DFT results

Crystal	Symmetry	Case	Method	Median mean free path of heat carriers [nm]	Median group velocity of heat-carrying phonons [km s⁻¹]	Thermal-conductivity-weighted median phonon lifetime [ps]
Tm2Si2O7	C2/m	at 300 K	r2SCAN meta-GGA	63	3.1	16
AsOYZn	#166	300 K	r2SCAN meta-GGA	45	2.8	15
B$_{4}$Ho$_{2}$NiO$_{10}$	#14	600 K	r2SCAN+U	32	3.7	9.4
N$_{3}$SbSc$_{4}$	#194	300 K	r2SCAN meta-GGA	17	2.9	5.7
CuGaSiSe4	I-4	at 600 K	r2SCAN meta-GGA	55	2.3	22
CCsEr$_{6}$I$_{12}$	#148	600 K	r2SCAN+rVV10	10	1.4	6.8
antiperovskite Sr3SbN	Pm-3m	at 300 K	r2SCAN+rVV10	4.8	2.1	3.3
AlK$_{6}$Na$_{3}$Sb$_{4}$	#194	300 K	r2SCAN+rVV10	20	1.9	10
MgP	#136	600 K	r2SCAN meta-GGA	33	3.5	8.6
Al$_{4}$RaS$_{7}$	#31	300 K	r2SCAN meta-GGA	4.3	1.7	3.0
AgPt$_{2}$Se$_{3}$	#164	600 K	r2SCAN meta-GGA	6.5	1.5	4.4
alpha-gallia	#167	600 K	r2SCAN meta-GGA	22	3.9	4.4